First-principles data

Q: What does HSE06 give for AlTc₃O₁₂ (R3c, rhombohedral)?
A: The calculated energy gap is 4.7 eV.

Q: What does r2SCAN give for Zr₂CuSi₄ (Cmcm, orthorhombic)?
A: The Zr 4d projected DOS at the Fermi level (states/eV per Zr atom) is 0.49, the Cu 3d projected DOS at the Fermi level (states/eV per Cu atom) is 0.10 and the Si 3p projected DOS at the Fermi level (states/eV per Si atom) is 0.16.

Task: estimate the r2SCAN+rVV10 result for C₁₈H₁₅BrNO₃P (P1̄, triclinic).
Answer: effective mass of electrons at an angle of 5° to the normal of the ab plane 4.5 m_e, m_e* at 18° from the (100) plane normal 7.7 m_e and m_e* at 11° from b 11 m_e

Task: estimate the HSE06 + spin-orbit coupling result for electrons in K2Mg(CO3)2 (R-3m).
Answer: thermoelectric power (TEP) at 600 K with doping of 1e+18 per cubic centimetre -590 μV/K, thermoelectric power (TEP) at 600 K with doping of 1e+19 per cubic centimetre -392 μV/K, thermoelectric power (TEP) at 600 K with doping of 1e+20 per cubic centimetre -203 μV/K and thermoelectric power (TEP) at 600 K with doping of 1e+21 per cubic centimetre -64 μV/K

Task: estimate the r2SCAN result for HfIrCu (Cmcm).
Answer: EFG V_zz (Cu) 4.87 ×10²¹ V/m² and Cu quadrupolar asymmetry parameter η_Q 0.10

Q: What does r2SCAN+rVV10 give for CsPt₂Se₃ (R3̄m, rhombohedral) (at 600 K)?
A: The lattice contribution to the thermal conductivity along a within one grain of size 100 nm is 1.4 W/m·K, the lattice thermal conductivity along the b axis within a single 100 nm grain is 1.4 W/m·K and the phonon thermal conductivity in the c direction inside one 100 nm grain is 0.24 W/m·K.

Task: estimate the r2SCAN result for Y₁₆Mg₃Pd₄Al (R3m, rhombohedral).
Answer: average volume of yttrium atoms by Bader partitioning 23.3 Å³, average volume of magnesium atoms by Bader partitioning 29.7 Å³, average volume of palladium atoms by Bader partitioning 36.8 Å³ and average volume of aluminum atoms by Bader partitioning 45.0 Å³

Q: What does r2SCAN give for LiO₈ (Cm, monoclinic) (+1.5% shear strain between [010] and [100]) (remark: doubtful: two programs disagree under PBEsol)?
A: The mean nearest-neighbour distance is 1.315 Å, the shortest O–neighbor distance in the first coordination shell is 1.210 Å and the longest center-to-vertex distance in the O coordination polyhedron is 1.235 Å.

Q: What does r2SCAN give for MgHg2Se3 (Cc)?
A: The hole conductivity effective mass (directional harmonic mean) is 0.186 m_e, the Voigt–Reuss–Hill shear modulus is 14.92 GPa, the E_VRH is 40.70 GPa, the polycrystalline Poisson's ratio ν (Hill average) is 0.364 and the speed of sound (longitudinal, polycrystalline) is 3.285 km s⁻¹.

Q: What does HISS give for Ta₅V (Cmmm, orthorhombic) (+2.25% biaxial strain in the (010) plane)?
A: The calculated energy gap is 0.0 eV.

Task: estimate the r2SCAN+rVV10 result for a film of rhombohedral RbDyS₂(101̄4) on hexagonal WSe₂(0001).
Answer: work of interfacial separation 0.328 J/m^2, shortest distance across the interface 3.49 Å and dipole-induced potential shift at the interface -0.299 eV

Q: What does r2SCAN give for CoRu₄Ir₄ (I4/mmm, tetragonal)?
A: The volume-normalized absorption cross section of a small nanosphere in water (400–700 nm) is 6.5 μm²/μm³ and the volume-normalized absorption cross section of a small nanosphere in water (700–1350 nm) is 1.8 μm²/μm³.

Q: What does r2SCAN give for Zr2Sb (I4/mmm)?
A: The enthalpy of formation is -0.7 eV atom⁻¹.

Q: What does PBEsol give for NaLuO2 (P63/mmc) (+2% uniaxial strain along [1-100])?
A: The softest optical mode frequency at q = 0 (negative if unstable) is 29.05 cm^-1, the mean clamped-ion dielectric constant is 3.733 and the n_∞ (orientational average) is 1.932.

Task: estimate the r2SCAN+rVV10 with HSE06 band edges result for cubic GaAs(110) with a M'-GdTaO₄(001) overlayer (remark: 4f levels left out).
Answer: VBM of GdTaO₄ relative to GaAs -3.79 eV and CBM of GdTaO₄ relative to GaAs 0.505 eV

Task: estimate the r2SCAN+rVV10 result for Sr₂GeP₂ (P2₁/c, monoclinic).
Answer: 4s orbital population per Ge atom (occupied states) 1.4, band center ε_4s − E_VBM of occupied Ge states -9.18 eV, 4p orbital population per Ge atom (occupied states) 2.8, 3p orbital population per P atom (occupied states) 4.4 and band center ε_3p − E_VBM of occupied P states -2.00 eV

Task: estimate the r2SCAN+rVV10 result for K₂HfBr₂Cl₄ (C2/m, monoclinic).
Answer: ⟨q_Bader⟩(K) 0.88 e, ⟨q_Bader⟩(Hf) 2.44 e, ⟨q_Bader⟩(Br) -0.67 e and ⟨q_Bader⟩(Cl) -0.71 e

Q: What does HSE06 give for Mn5V(PO4)6 (P1)?
A: The calculated energy gap is 2.1 eV.

Task: estimate the r2SCAN result for the (100) surface plane of K₂Mo₂O₇ (P1̄, triclinic) (O-terminated, with O beneath).
Answer: surface formation energy 0.3 J/m^2

Task: estimate the r2SCAN+U result for CrSnO(BO₃) (Pnma, orthorhombic).
Answer: cell volume per atom 12 Å^3/atom

Task: estimate the r2SCAN result for CaMgGa₂ (Pnma, orthorhombic).
Answer: average interband ε₂ between 800 and 2500 nm 32

Q: What does r2SCAN+U give for LiAgCuCl₄ (Imma, orthorhombic)?
A: The energy above the convex hull is 35 meV atom⁻¹ and the ρ_calc is 3.59 g/cc.

Task: estimate the r2SCAN+U result for Cu₃FeCmTi₃O₁₂ (R3̄, rhombohedral).
Answer: cell volume per atom 10 Å^3/atom

Q: What does r2SCAN give for CeCuTeS (P2₁/c, monoclinic)?
A: The saturation magnetisation μ_0M_s is 0.13 T.